Computed values

When alpha-MgH2 [P42/mnm, no. 136] is calculated with r2SCAN meta-GGA (remark: doubtful), the mean linear expansion coefficient α at room temperature is 4.970 10⁻⁶/K, the CTE perpendicular to c at room temperature is 3.771 10⁻⁶/K, the linear thermal expansion coefficient parallel to the c axis at room temperature is 7.367 10⁻⁶/K and the macroscopic Grüneisen parameter at room temperature is 0.415.